Computed values

IGZO (InGaZnO4) in P2/m, no. 10, nitrogen incorporated on the oxygen sublattice neighboring tungsten incorporated on the indium sublattice (N_O–W_In), atomically ordered alloy / HSE06 hybrid DFT (remark: W_In(+3) may not be converged) / binding energy of the complex (energy released on pairing) for Fermi level in the middle of the gap 1.14 eV
C2GaSbZr4 in P-6m2, no. 187 / r2SCAN meta-GGA / 450 nm reflectance 41 % / 550 nm reflectance 47 % / 633 nm reflectance 55 % / 650 nm reflectance 55 %
Ca2N3Sb in C2/m, no. 12 / r2SCAN meta-GGA / ΔH_f -0.66 eV atom⁻¹
SrCaIr4Ge4 in Cmmm / SCAN / cell volume per atom 18.0 A^3/atom
cubic KCl (100)/cubic ScN (100) stack / r2SCAN+rVV10 with HSE06 band edges / valence band offset of the film with respect to the substrate -4.00 eV / conduction band offset of the film with respect to the substrate 1.67 eV
YWN2 in P-1, (20-1) surface / r2SCAN+rVV10 (remark: perhaps lowered by a distortion) / surface energy per unit area 1.56 J/m2
melt-quenched amorphous Si35.6Zr1.9O37.5N25 / r2SCAN+rVV10 (remark: a learned potential made the glass; the cells have voids) / clamped-ion relative permittivity 2.98 / relative permittivity ε_r (static) 6.05
rhombohedral Bi2Te3 (0001) covered by rock-salt InTe (111) / r2SCAN+rVV10 / minimum atom–atom distance between film and substrate 3.26 Å
Cu5Zn3 in Cmmm / r2SCAN meta-GGA / reflectance trough wavelength 480 nm / R_min at the reflectivity dip 44 %
InNi6Y12 in Im-3, no. 204 / r2SCAN meta-GGA / V_zz at the Y nucleus -3.19 ×10²¹ V/m² / η_Q(Y) 0.70 / V_zz at the Ni nucleus -5.91 ×10²¹ V/m² / η_Q(Ni) 0.85 / magnitude of the Ni quadrupole coupling constant 23.2 MHz / max. NQR freq. (Ni) 12.9 MHz
Ca2LaO6Ru(10-1) surface in Pc, no. 7, top layer O, then O, O and CaLaRu, from the bulk band edges / HSE06 hybrid DFT / E_vac − E_VBM 6.09 eV
AlHf2W in P4/mmm, no. 123 / r2SCAN meta-GGA / distance between the nearest hafnium and tungsten atoms 2.86 Å / distance between the nearest hafnium and aluminum atoms 2.93 Å
Mo3O10Sr4(001) surface in I4/mmm, no. 139 / r2SCAN meta-GGA / surface energy per unit area 0.85 J/m2
Sr10Al4Si6O in Immm / r2SCAN meta-GGA / cell volume per atom 28.3 A^3/atom
Eu2CuGe4O12 in P-1 / r2SCAN+U / V_zz at the Cu nucleus -14.6 ×10²¹ V/m² / η_Q(Cu) 0.04 / magnitude of the Cu quadrupole coupling constant 77.6 MHz / max. NQR freq. (Cu) 38.8 MHz
Au4LaSi2 in Cmmm, no. 65 / r2SCAN meta-GGA / interband contribution to ε_2 at 3 eV 12 / interband contribution to ε_2 at 5 eV 6.6